crystal, space group, system, method, remark, result
Ni12Al3Si, P4/mmm, -, r2SCAN, -, electronic density of states at the Fermi level N(EF) 0.60 per eV per atom
MgTaN2, "I4_1/amd, tetragonal", -, r2SCAN, -, mean on-site interatomic force constant (IFC) for Mg 187 N/m; mean on-site interatomic force constant (IFC) for Ta 255 N/m; mean on-site interatomic force constant (IFC) for N 240 N/m
NdGa2 (10-11) (P6/mmm) on top of YPt2 (100) (Fd-3m), -, -, r2SCAN+rVV10, -, ideal work of separation 2.60 J/m^2; d_min (film–substrate) 2.52 Å; contact potential -0.565 eV
CaAgIn, "Pnma, orthorhombic", -, r2SCAN, -, formation energy from the elements -0.46 eV/atom
BaSeS2, "P-42_1m, tetragonal", -, r2SCAN+rVV10, -, shear modulus μ 27.6 GPa; Young's modulus E 67.9 GPa; Poisson's coefficient ν 0.23; theoretical density 4.58 g/cc; B 41.3 GPa; universal anisotropy index A^U 0.34
KHgCrCl6, P-31c, -, r2SCAN+U+rVV10, -, electric field gradient (EFG) Vzz at chlorine nuclei -11.1 ×10²¹ V/m²; Cl quadrupolar asymmetry parameter ηQ 0.80; size of the Cl NMR quadrupolar coupling CQ 21.9 MHz; highest-frequency Cl NQR line 12.0 MHz
Y2Sc3GaN6, "Pm, monoclinic", -, r2SCAN, -, volume per atom 12.2 A^3/atom
Rb2PtAs2(010) surface, "Cmcm, orthorhombic", "Rb termination above 2 As, from the bulk band edges", HSE06, "The ionisation energy lies outside the usual range, so it may be wrong", surface ionization potential (IP) 1.84 eV